DFT (r2SCAN) predicts that HfFeBC (P4/nmm) has a volume scaling exponent of the magnetic moment of 1.52 and a hydrostatic bulk modulus of 228 GPa.

the study of a defect (r2SCAN+rVV10, against HSE06's band edges) predicts that strontium replacing bismuth in Bi4As2Se3 (#164) has a formation energy of the defect with the Fermi level at mid-gap, under growth conditions that favour it of 1.04 eV and an E_form (lowest-energy defect site, midgap E_F, growth conditions favouring the defect) of 1.04 eV.

hybrid DFT (HSE06) gives ordered LiGaTe1.5Se0.5 (#5) a calculated direct gap E_g^dir of 2.70 eV, a calculated E_g^SOC of 2.42 eV and a calculated lowest direct energy gap with spin–orbit effects of 2.48 eV.

r2SCAN + spin-orbit coupling gives SrAg2Si2 (I4/mmm) (remark: The undoped crystal's own electrons and holes change the coefficient by 10 μV/K or more up to 10²⁰ per cm³ at 300 K, up to 10²¹ at 600 K and up to 10²¹ at 900 K, and the second set's often at heavier doping and lower temperature too. Those values hang on the overlap, and on giving electrons and holes the same relaxation time. r2SCAN can close a real gap) a Seebeck tensor component S_aa at 300 K without doping of -1 μV/K, a Seebeck tensor component S_aa at 600 K without doping of -2 μV/K, a Seebeck tensor component S_aa at 900 K without doping of -2 μV/K, a S_c (undoped, 300 K) of 1 μV/K, a S_c (undoped, 600 K) of 3 μV/K and a S_c (undoped, 900 K) of 6 μV/K.

DFT-PBEsol predicts that BaSbAuTe3 (#11) (remark: without LO-TO splitting) has an ω_max(Γ) of 148 1/cm.

hybrid DFT (HSE06) gives Ba3As2 (I-42d) a calculated bandgap of 0.56 eV.

DFT (r2SCAN) gives CaIrCuSi2 (#119) (remark: metallic, and in good metals electrons carry most of the heat) a κ_e (Wiedemann–Franz, 300 K) of 53 W/(m·K), a Pugh ratio (K/G) of 2.13, a speed of longitudinal sound waves of 5.34 km s⁻¹, a shear-wave speed c_s of 2.87 km s⁻¹, a mean sound velocity v_m of 3.20 km s⁻¹, a T_D of 375 K and a minimum lattice contribution to the thermal conductivity of 0.95 W/(m·K).

DFT (r2SCAN) gives Sr3Pd4Ge4 (#71) an a-axis plasma energy of 4.8 eV, a ħω_p,b of 4.0 eV and a ħω_p,c of 2.4 eV.

DFT (r2SCAN) gives Ti5Mn3 (#123) a Re ε_r at 633 nm wavelength of 7.1 and an imaginary permittivity ε″ at 633 nm of 26.

In experiments on FeCO3 (calcite type, R-3c), the refractive index is 1.789 (geometric mean of ordinary (twice) and extraordinary indices). In experiments on FeCO3 (siderite, R-3c), the size of the birefringence is 0.24 (at 589 nm). hybrid DFT (HSE06) gives FeCO3 (#15) a high-frequency dielectric constant ε_∞ of 3.19, a n of 1.79, a refractive index anisotropy (Δn) of 0.232, a reflectance in the transparent region below the gap of 0.080 and an optical polarizability of 4.94 Å³ per formula unit.

DFT-PBEsol gives Co3Ni5 (#123) a heat of formation of -0.01 eV/atom.

r2SCAN+rVV10 predicts that Ba6Te3SeBr2 (#12) has a Se 4p orbital occupancy per atom of 5.4, a Se 4p-band center vs. E_F (occupied states) of -3.82 eV, a Br 4p orbital occupancy per atom of 5.8 and a Br 4p-band center vs. E_F (occupied states) of -6.22 eV.

DFT (r2SCAN) predicts that the 121Sb Mössbauer spectrum of Fe2SbAs3 (Pm) has a δ(Sb) relative to InSb of -0.55 mm/s, a Sb quadrupole interaction eQV_zz of 12.23 mm/s, an EFG V_zz (Sb) of -27.9 ×10²¹ V/m² and an EFG asymmetry parameter η at the Sb site of 0.25.

DFT (r2SCAN) predicts that ScGeTaO6 (#102) (at 600 K) has an intragrain lattice thermal conductivity along a for a grain size of 100 nm of 4.3 W/(m·K), an intragrain lattice thermal conductivity along b for a grain size of 100 nm of 4.3 W/(m·K) and an intragranular κ_lat along the c axis (grain size 100 nm) of 3.4 W/(m·K).

hybrid DFT (HSE06) predicts that the (10-14) surface of K4HgAs2 (R-3m) (ending in K over As, from the bulk band edges) has a surface ionization potential of 3.02 eV.

HSE12s gives the ZrTi6Ge4(0001) surface (#166) (14.0 Å film) a calculated bandgap of 0.00 eV.